Simulation summary

According to SevenNet-l3i5 (machine-learned potential), CuInTe2 (Fdd2) has a unit-cell volume (32 atoms) of 999.3 Å³ and a volume per atom of 31.23 Å³. At the DFT-PBEsol level, potassium gallium telluride (KGaTe2) (I4/mcm, no. 140) shows a unit-cell volume (16 atoms) of 494.8 Å³. According to rVV10, tin titanium telluride (Sn2TiTe6) (C2/m, no. 12) has a unit-cell volume (Z = 2) of 572.1 Å³ and a volume per atom of 31.78 Å³. At the r²SCAN+rVV10 level, barium rhodium arsenide (BaRhAs2) (Cmcm, no. 63) shows a unit-cell volume (16 atoms) of 360.3 Å³. At the DFT-PBEsol level, Li2In2S3Se (C2) shows a unit-cell volume of 371.2 Å³ and a number of atoms in the cell of 16. According to DFT (r2SCAN), Co3RuBe16Al3Si (R3m) has a unit-cell volume (hexagonal axes, Z = 3) of 631.4 Å³. According to DFT (r2SCAN), MgNi4O9 (P2/c, no. 13) has a unit-cell volume (28 atoms) of 341.0 Å³. At the DFT-PBE level, tin zinc telluride (Sn2ZnTe3) (P-3m1, no. 164) shows a unit-cell volume (6 atoms) of 177.7 Å³. At the PET-MAD-S 1.6 (machine-learned potential) level, As2BiMg3P (P-6m2, no. 187) shows a unit-cell volume of 206.4 Å³ and a number of atoms in the cell of 7. According to PET-OMat-S (machine-learned potential), CuCd2AlSe4 (I-42m) has a unit-cell volume of 412.5 Å³ and a number of formula units Z of 2. At the DFT (r2SCAN) level, iridium vanadium telluride (Ir2VTe6) (C2/m, no. 12) shows a unit-cell volume (18 atoms) of 450.9 Å³. At the DFT (r2SCAN) level, BaFe4InO7 (F-43m) (remark: not the ground state) shows a unit-cell volume of 693.1 Å³, a number of formula units Z of 4 and a volume per atom of 13.33 Å³. At the MACE-MPA-0 (machine-learned potential) level, MnAl3O6 (R3) shows a unit-cell volume (hexagonal axes) of 274.9 Å³, a number of formula units Z of 3 and a volume per atom of 9.162 Å³. According to DFT-PBE, Ge2SnTe3 (I4/mmm, no. 139) has a unit-cell volume (Z = 2) of 354.1 Å³ and a volume per atom of 29.51 Å³. At the DFT (r2SCAN) level, lutetium dicarbide (LuC2) (C2/c, no. 15) shows a unit-cell volume of 154.6 Å³ and a number of atoms in the cell of 12. According to SevenNet-0 (machine-learned potential), the Mn-Os-Sn compound MnOsSn (P63/mmc, no. 194) has a unit-cell volume of 100.7 Å³, a number of formula units Z of 2 and a volume per atom of 16.79 Å³.